| Crystal | Symmetry | Functional | Result |
|---|---|---|---|
| CuHgI₃ | C2/m, monoclinic | r²SCAN+rVV10 | average Bader volume of Cu 18.5 Å³; average Bader volume of Hg 27.3 Å³; average Bader volume of I 43.8 Å³ |
| KY₂AgS₄ | Cmcm, orthorhombic | DFT (r2SCAN) | average Bader volume of K 20.2 Å³; average Bader volume of Ag 19.4 Å³; average Bader volume of Y 14.8 Å³; average Bader volume of S 30.7 Å³ |
| Prussian blue analogue CdPd(CN)₆ | - | DFT (r2SCAN) | average Bader volume of Cd 14.8 Å³; average Bader volume of Pd 12.4 Å³; average Bader volume of C 11.3 Å³; average Bader volume of N 21.3 Å³ |
| AuSn | Cmcm, orthorhombic | DFT (r2SCAN) | average Bader volume of Au 23.5 Å³; average Bader volume of Sn 20.8 Å³ |
| YZr₈ | I4/mmm, tetragonal | DFT (r2SCAN) | average Bader volume of Y 18.7 Å³; average Bader volume of Zr 24.8 Å³ |
| Hf₅MnZn₄ | P4/mmm, tetragonal | DFT (r2SCAN) | average Bader volume of Hf 16.0 Å³; average Bader volume of Mn 17.9 Å³; average Bader volume of Zn 18.7 Å³ |
| La₃Mg₂Ag₄ | C2/m, monoclinic | DFT (r2SCAN) | average Bader volume of La 25.7 Å³; average Bader volume of Mg 9.9 Å³; average Bader volume of Ag 33.1 Å³ |
| Tl₂CaMgCl₆ | C2/m, monoclinic | r²SCAN+rVV10 | average Bader volume of Tl 31.6 Å³; average Bader volume of Ca 12.7 Å³; average Bader volume of Mg 5.4 Å³; average Bader volume of Cl 30.4 Å³ |
| GeSe₂ (germanium diselenide) | Fdd2, orthorhombic | r²SCAN+rVV10 | average Bader volume of Ge 15.3 Å³; average Bader volume of Se 35.3 Å³ |
| NbFeRu₂ | Fm-3m, cubic | DFT (r2SCAN) | average Bader volume of Nb 12.4 Å³; average Bader volume of Fe 11.0 Å³; average Bader volume of Ru 17.4 Å³ |
| ordered Ta₀.₂₅Nb₀.₇₅Zn₂ | P3m1, trigonal | DFT (r2SCAN) | average Bader volume of Ta 17.5 Å³; average Bader volume of Nb 16.5 Å³; average Bader volume of Zn 13.7 Å³ |
| Rh₄CuAl₃ | Pmmm, orthorhombic | DFT (r2SCAN) | average Bader volume of Rh 19.7 Å³; average Bader volume of Cu 10.6 Å³; average Bader volume of Al 5.0 Å³ |
| Mg₂Pd₃Au | Cmmm, orthorhombic | DFT (r2SCAN) | average Bader volume of Mg 5.5 Å³; average Bader volume of Pd 21.1 Å³; average Bader volume of Au 20.4 Å³ |
| BaNi2In3 | Cmcm | DFT (r2SCAN) | average Bader volume of Ba 28.1 Å³; average Bader volume of Ni 16.7 Å³; average Bader volume of In 23.5 Å³ |
| Ca₄RhSn₈ | Pmm2, orthorhombic | DFT (r2SCAN) | average Bader volume of Ca 15.0 Å³; average Bader volume of Rh 24.4 Å³; average Bader volume of Sn 32.8 Å³ |
| Ba₃Ag₄Sn₈ | C2/m, monoclinic | DFT (r2SCAN) | average Bader volume of Ba 28.8 Å³; average Bader volume of Ag 24.4 Å³; average Bader volume of Sn 30.2 Å³ |
| Ti3NbPt12 | P4/mmm | DFT (r2SCAN) | average Bader volume of Ti 8.9 Å³; average Bader volume of Nb 11.6 Å³; average Bader volume of Pt 17.1 Å³ |
| FrLi₃I₄ | Pm, monoclinic | r²SCAN+rVV10 | average Bader volume of Fr 45.0 Å³; average Bader volume of Li 4.1 Å³; average Bader volume of I 58.2 Å³ |
| MgGaGe | R-3m, rhombohedral | DFT (r2SCAN) | average Bader volume of Mg 7.5 Å³; average Bader volume of Ga 22.7 Å³; average Bader volume of Ge 32.6 Å³ |
| HfTiCu₃ | P4/nmm, tetragonal | DFT (r2SCAN) | average Bader volume of Hf 14.2 Å³; average Bader volume of Ti 13.0 Å³; average Bader volume of Cu 15.2 Å³ |
| Ta₂NbAlB₈ | P6/mmm, hexagonal | DFT (r2SCAN) | average Bader volume of Ta 11.6 Å³; average Bader volume of Nb 11.4 Å³; average Bader volume of Al 4.3 Å³; average Bader volume of B 8.7 Å³ |
| Nb₃Mo₃SnSi | R3, rhombohedral | DFT (r2SCAN) | average Bader volume of Nb 14.8 Å³; average Bader volume of Mo 17.1 Å³; average Bader volume of Sn 19.0 Å³; average Bader volume of Si 17.3 Å³ |
| MgMn₄Rh₅ | P4/mmm, tetragonal | DFT (r2SCAN) | average Bader volume of Mg 5.1 Å³; average Bader volume of Mn 10.4 Å³; average Bader volume of Rh 18.7 Å³ |
| Hf₂RhIr | Cmcm, orthorhombic | DFT (r2SCAN) | average Bader volume of Hf 12.9 Å³; average Bader volume of Rh 22.4 Å³; average Bader volume of Ir 22.4 Å³ |